{"compound": "Ba4Pt3Ag", "space_group": "#25", "method": "r2SCAN", "N(E_F) [per eV per atom]": 0.31}
{"compound": "largely disordered NiZr on amorphous HfO2 with 7 O/nm² between them", "method": "r2SCAN", "remark": "a learned potential made the glass", "work function of the separated electrode [eV]": 4.400}
{"compound": "La2MgNiO6", "space_group": "R-3", "system": "La on Mg's site, in the growth that favours it most", "method": "r2SCAN with HSE06 band edges", "remark": "further charges may be stable", "formation energy for E_F in the middle of the band gap [eV]": 2.81}
{"compound": "Ba2In2O5", "space_group": "#46", "system": "(001) in-plane biaxial strain of +2%", "method": "PBEsol", "remark": "doubtful", "average high-frequency dielectric constant": 4.729, "directionally averaged long-wavelength refractive index": 2.175}
{"compound": "C36H24N6O8S4Zn2", "space_group": "#2", "method": "r2SCAN+rVV10", "first-neighbor distance r(H–C) [Å]": 1.08, "first-neighbor distance r(C–O) [Å]": 1.26, "first-neighbor distance r(N–C) [Å]": 1.33, "nearest-neighbour C–C distance [Å]": 1.38, "first-neighbor distance r(C–S) [Å]": 1.77, "first-neighbor distance r(N–Zn) [Å]": 2.02}
{"compound": "Li2Np2VS6", "space_group": "#12", "method": "r2SCAN shifted to the HSE06 gap", "refractive index n (λ → ∞)": 2.72, "electronic part of the relative permittivity (ε_el)": 7.40, "RI at 589 nm": 3.44, "long-wavelength Δn": 0.579, "birefringence at a wavelength of 589 nm": 1.591, "direct absorption edge (α = 1 μm⁻¹) [eV]": 1.43}
{"compound": "Ag2NiPdO4", "space_group": "#10", "method": "r2SCAN+U", "Pugh's ratio B/G": 3.92, "longitudinal sound velocity v_L [km s⁻¹]": 5.16, "transverse wave speed c_T [km s⁻¹]": 2.25, "Debye-averaged speed of sound [km s⁻¹]": 2.54, "Debye characteristic temperature [K]": 327, "minimal lattice thermal conductivity (k_min) [W m⁻¹ K⁻¹]": 1.0}
{"compound": "CuGaSe2", "space_group": "#84", "method": "r2SCAN", "theoretical direct gap E_g,dir [eV]": 2.395, "experiment": "CuGaSe2 (chalcopyrite, I-42d): band gap = 1.68 eV"}
{"compound": "ordered Hf0.75Zr0.25O2", "space_group": "#12", "system": "neutral point defect V_{Hf} (site 2 of 2), 36-atom supercell", "method": "HSE06", "average displacement of first-nearest-neighbor atoms away from the defect site [Å]": 0.172, "displacement d_max of the most displaced host atom [Å]": 0.483}
{"compound": "C16H17NO4S2", "space_group": "#2", "method": "r2SCAN+rVV10", "mean Bader charge on carbon atoms [e]": 0.29, "mean Bader charge on hydrogen atoms [e]": 0.07, "mean Bader charge on oxygen atoms [e]": -1.17, "mean Bader charge on nitrogen atoms [e]": -1.24, "mean Bader charge on sulfur atoms [e]": 0.06}
{"compound": "SrGa2S4", "space_group": "Cccm", "method": "r2SCAN", "theoretical energy band gap [eV]": 3.13, "experiment": "SrGa2S4 (orthorhombic, Fddd): band gap = 4.4 eV"}
{"compound": "PtSi4C4Sn", "space_group": "#156", "system": "(11-20) in-plane biaxial strain of +0.5%", "method": "HSE06", "theoretical energy band gap [eV]": 0.00}
{"compound": "BaPt4Si4", "space_group": "#87", "system": "(001) surface plane, t_film = 9.2 Å", "method": "MS0", "remark": "doubtful: it includes the strain energy of another functional's geometry", "surface energy σ [J/m^2]": 1.16}
{"compound": "C12H16CaK2N12O16", "space_group": "#12", "system": "point defect V_{N}, 4g site at fractional coordinates 0, 0.15, 0, in equilibrium with the competing phases the host would decompose into", "method": "r2SCAN+rVV10 with HSE06 band edges", "remark": "further charges may be stable", "E_form at the VBM (q = +1) [eV]": -1.10, "E_form at the VBM (q = 0) [eV]": 1.95, "E_form at the VBM (q = -1) [eV]": 6.92}
{"compound": "Gd3ScO", "space_group": "#221", "method": "PBEsol", "remark": "not the ground state", "elastic stiffness coefficient c44 [GPa]": 49.13, "largest on-site spin moment [μB]": 6.950, "Poisson's ratio ν_H in the Hill approximation": 0.259, "longitudinal sound velocity v_l (polycrystalline) [km s⁻¹]": 3.941, "speed of sound (shear waves, polycrystal) [km s⁻¹]": 2.249, "Debye temperature from elastic constants [K]": 263.6}
{"compound": "RbNa2TiF6", "space_group": "#58", "method": "r2SCAN+U", "energy separation to the next valence band of the same spin [eV]": 0.00}
{"compound": "BiMnSe3", "space_group": "#11", "system": "(100) surface plane, t_film = 12.0 Å", "method": "LDA", "electron work function [eV]": 4.95}
{"compound": "melt-quenched amorphous 63SnO2–37ZnO (mol%)", "method": "r2SCAN+rVV10", "remark": "a learned potential made the glass", "mean Born effective charge of oxygen [e]": -2.06, "mean Born effective charge of tin [e]": 4.04, "mean Born effective charge of zinc [e]": 2.23}
{"compound": "CoNi2Cu2", "space_group": "#166", "system": "double counting: fixed, bands: r2scan, kelvin: 600", "method": "r2SCAN+DMFT at 600 K with a fixed double counting", "proportion of states on the magnetic ions at the poorer edge of the DMFT band gap, defined as 0 if the gap is absent or set by a broad band [%]": 0.00}
{"compound": "Cs2CdSnCl6", "space_group": "#225", "method": "PBEsol+D3", "V/N [Å³ per atom]": 30.3}
{"compound": "Ag2MnPdCl6", "space_group": "#146", "method": "r2SCAN+U", "electron eff. mass (ab plane) [mₑ]": 2.1, "electron effective mass m_e* along the c direction [mₑ]": 1.4}
{"compound": "FeNiP", "space_group": "#189", "system": "neutral point defect V_{P}, 2d position, fractional coordinates 1/3, 2/3, 0.5, phosphorus-rich environment", "method": "r2SCAN", "unrelaxed formation energy E_f [eV]": 2.44, "ΔM_net [μB]": 0.1}
{"compound": "Sc4C2SbSe", "space_group": "#187", "method": "r2SCAN", "scandium 3d occupation number per atom": 1.7, "Sc 3d-band center vs. E_F (occupied states) [eV]": -2.73, "carbon 2p occupation number per atom": 3.5, "C 2p-band center vs. E_F (occupied states) [eV]": -2.09, "antimony 5s occupation number per atom": 1.7, "Sb 5s-band center vs. E_F (occupied states) [eV]": -9.59}
{"compound": "Li3BiO4", "space_group": "#136", "method": "r2SCAN", "zz component of the Bi electric-field-gradient tensor in its principal axis system [×10²¹ V/m²]": 27.8, "η_Q(Bi)": 0.19, "absolute value of the nuclear quadrupole coupling constant of bismuth [MHz]": 284, "highest ν_NQR(Bi) [MHz]": 47.2}
{"compound": "MgScHfFe", "space_group": "#99", "system": "(110) surface plane, t_film = 10.8 Å", "method": "HSE12+SOC", "density of states within about 0.2 eV of the Fermi energy [states/eV per atom]": 0.314}
{"compound": "FeIr3", "space_group": "P4/mmm", "system": "+1.2% biaxial strain in the (110) plane", "method": "TM", "theoretical energy band gap [eV]": 0.00}
{"compound": "InSe3", "space_group": "P1", "system": "S on Se's site, site 1a at 0.56 0.9 0.86, in the growth that favours it most", "method": "r2SCAN+rVV10 with HSE06 band edges", "remark": "further charges may be stable", "formation energy for E_F in the middle of the band gap [eV]": 0.13}
{"compound": "SrTe(100) [Fm-3m]/CdZnTe2(100) [P-4m2] [zincblende (110)], fit 2", "method": "r2SCAN+rVV10 with HSE06 band edges", "valence band offset ΔE_v (positive if lower in the substrate) [eV]": -0.453, "conduction band offset ΔE_c (positive if lower in the substrate) [eV]": 0.215}
{"compound": "MnSc2Se2S2", "space_group": "#8", "method": "r2SCAN", "mean Bader charge on manganese atoms [e]": 1.25, "mean Bader charge on scandium atoms [e]": 1.82, "mean Bader charge on selenium atoms [e]": -1.18, "mean Bader charge on sulfur atoms [e]": -1.28}
{"compound": "Rb3BiSe3", "space_group": "#198", "system": "(100) surface plane, Se termination above Rb, from the bulk band edges", "method": "r2SCAN+rVV10", "surface electron affinity [eV]": 1.95}
{"compound": "IrVO5", "space_group": "C2/c", "method": "r2SCAN", "bulk modulus B [GPa]": 66}
{"compound": "LiYOTe", "space_group": "#129", "method": "r2SCAN", "yttrium 4d occupation number per atom": 1.4, "occupied Y 4d band centre relative to the VBM [eV]": -3.81, "oxygen 2p occupation number per atom": 4.9, "occupied O 2p band centre relative to the VBM [eV]": -3.78, "tellurium 5s occupation number per atom": 1.7, "occupied Te 5s band centre relative to the VBM [eV]": -10.43}